Task: estimate the derived from the study of a defect (r²SCAN, against HSE06's band edges), and from the study of self-trapping (r²SCAN, with the carrier's self-interaction removed) result for tetragonal LaVO4 (space group I41/amd).
Answer: hole-to-proton replacement energy -1.76 eV